Calculated properties

We ran r2SCAN+rVV10 on the cubic RuAl(110)/tetragonal Mo5Si3(110) interface and found that its ideal work of separation is 4.65 J/m2, its shortest film–substrate distance is 2.41 Å and its Φ(RuAl) − Φ(Mo5Si3) is 0.279 eV.
When Ca(001) on TiAl-ended Ti3AlC(001) (antiperovskite structure) is calculated with r2SCAN+rVV10, the ideal work of separation is 1.40 J/m2, the W_adh (upper limit 2 × metal surface energy) is 1.10 J/m2, the contact angle (CA) is 0 ° and the film–substrate separation is 2.64 Å.
We ran r2SCAN+rVV10 on Ru(0001) on ZrN(110) (rock salt structure) and found that its ideal work of separation is 3.56 J/m2, its W_adh (upper limit 2 × metal surface energy) is 3.56 J/m2, its contact angle (CA) is 84 ° and its film–substrate separation is 2.19 Å.
When I41/amd YSi2(001) on P63/mmc Re(0001) is calculated with r2SCAN+rVV10, the ideal work of separation is 3.78 J/m2, the shortest film–substrate distance is 2.35 Å and the Φ(YSi2) − Φ(Re) is -0.509 eV.
We ran r2SCAN+rVV10 on the L12 NbRh3(110)/cubic PbTe(110) interface (remark: this method failed a lab check: work of separation) and found that its ideal work of separation is 2.32 J/m2.
When the hexagonal WN(10-10)/orthorhombic YAlO3(100) interface is calculated with r2SCAN+rVV10 (remark: this method failed a lab check: work of separation), the ideal work of separation is 1.59 J/m2.
When the orthorhombic MgTe2O5(001)/rhombohedral CaCN2(01-12) interface is calculated with r2SCAN+rVV10, the ideal work of separation is 0.26 J/m2, the shortest film–substrate distance is 2.62 Å and the interface dipole potential is -0.11 eV.
When the β-NaN3(01-12)/orthorhombic Ba2ZnSb2(110) interface is calculated with r2SCAN+rVV10, the ideal work of separation is 0.274 J/m2, the shortest film–substrate distance is 2.95 Å and the interface dipole potential is -0.254 eV.
We ran r2SCAN+rVV10 on the tetragonal MnF2(100)/cubic BaSnO3(110) interface and found that its ideal work of separation is 1.80 J/m2, its shortest film–substrate distance is 1.97 Å and its interface dipole potential is 0.546 eV.
When the fcc Rh(100)/tetragonal TiAlN2(001) [rock salt (100)] interface is calculated with r2SCAN+rVV10, the ideal work of separation is 4.06 J/m2, the shortest film–substrate distance is 2.11 Å and the Φ(Rh) − Φ(TiAlN2) is 3.53 eV.
We ran r2SCAN+rVV10 on Pm-3m PrCd(100) on F-43m NbFeSb(100) (remark: this method failed a lab check: work of separation) and found that its ideal work of separation is 2.72 J/m2.
We ran r2SCAN+rVV10 on the trigonal AgScSe2(10-10)/rhombohedral Sb2Te3(0001) interface and found that its ideal work of separation is 0.311 J/m2, its shortest film–substrate distance is 2.91 Å and its interface dipole potential is 0.681 eV.
We ran r2SCAN+rVV10 on the cubic ZnSe2(100)/trigonal Mg3Nb6O11(01-12) interface and found that its ideal work of separation is 2.03 J/m2, its shortest film–substrate distance is 2.55 Å and its interface dipole potential is 1.30 eV.
When the tetragonal Sn(110)/cubic Ir3Ge7(110) interface is calculated with r2SCAN+rVV10, the ideal work of separation is 1.77 J/m2, the shortest film–substrate distance is 2.59 Å and the Φ(Sn) − Φ(Ir3Ge7) is -0.217 eV.
We ran r2SCAN+rVV10 on the tetragonal TeO2(101)/rhombohedral Ga2O3(10-11) interface, coincidence cell 2 and found that its ideal work of separation is 1.27 J/m2, its shortest film–substrate distance is 1.87 Å and its interface dipole potential is -0.750 eV.
We ran r2SCAN+rVV10 on the tetragonal TaP(101)/rock-salt MgO(100) interface, coincidence cell 2 (remark: this method failed a lab check: work of separation) and found that its ideal work of separation is 0.586 J/m2.